Computed values

orthorhombic CrRuRh2 in Pmm2 by r²SCAN -> T_ord (mean field) 1340 K, Curie-Weiss temperature θCW -509 K, bandwidth of spin-wave excitations 470 meV, maximum magnon propagation speed 140 km/s
tetragonal TbNi2Ge2 in I4/mmm by r²SCAN -> N(EF) 0.61 per eV per atom
amorphous Si22.1Al5.6B4.9Zr2.5O64.9 by r2SCAN+rVV10 (remark: a learned potential made the glass) -> ε∞ 2.28, static dielectric constant 4.46
AgV3O8 in P21/m by r²SCAN -> first-neighbor distance r(V–O) 1.60 angstrom, first-neighbor distance r(Ag–O) 2.34 angstrom